| crystal | space group | method | E_form [eV atom⁻¹] |
|---|---|---|---|
| Ti3SiC2 | P63/mmc | DFT-r2SCAN | -0.93 |
| Cr2V3Se6 | No. 162 | DFT-r2SCAN | -0.95 |
| Ba2MgBiN | No. 123 | r2SCAN+rVV10 | -0.82 |
| Al3P2Sb | No. 156 | DFT (LDA) | -0.39 |